Simulation summary

With r2SCAN, we obtain for the barium lanthanum copper oxide Ba$_2$LaCu$_3$O$_7$ (P4mm, #99) a d$_{NN}$(Cu–O) of 1.96 Å, a d$_{NN}$(La–O) of 2.46 Å and a d$_{NN}$(Ba–O) of 2.63 Å.
With r2SCAN+rVV10, we obtain for C14H18O6 (P-1) a d$_{NN}$(H–O) of 1.01 Å, a d$_{NN}$(C–H) of 1.08 Å and a d$_{NN}$(C–O) of 1.23 Å.
Calculations on the barium cerium gallium sulfide Ba$_2$CeGaS$_5$ (Cmc2$_1$, #36) with r2SCAN+rVV10 yield a d$_{NN}$(Ga–S) of 2.22 Å, a d$_{NN}$(Ce–S) of 2.72 Å and a d$_{NN}$(Ba–S) of 3.12 Å.
With r2SCAN+rVV10, we obtain for the thallium barium plutonium chloride TlBaPuCl$_6$ (P$\bar{3}$1c, #163) a d$_{NN}$(Pu–Cl) of 2.72 Å, a d$_{NN}$(Ba–Cl) of 3.07 Å and a d$_{NN}$(Tl–Cl) of 3.17 Å.
With r2SCAN, we obtain for Nb$_3$S$_3$Se (P6$_3$/m, #176) a d$_{NN}$(Nb–S) of 2.47 Å and a d$_{NN}$(Nb–Se) of 2.70 Å.
Calculations on Ca5PtAu4 (P4/mmm) with r2SCAN yield a d$_{NN}$(Ca–Pt) of 3.03 Å and a d$_{NN}$(Ca–Au) of 3.11 Å.
Calculations on US2O9 (P-1) with r2SCAN yield a d$_{NN}$(S–O) of 1.42 Å and a d$_{NN}$(U–O) of 1.75 Å.
Calculations on WMoCo6 (Pmm2) with r2SCAN yield a NN Co–Co separation of 2.46 Å, a d$_{NN}$(Mo–Co) of 2.53 Å and a d$_{NN}$(W–Co) of 2.54 Å.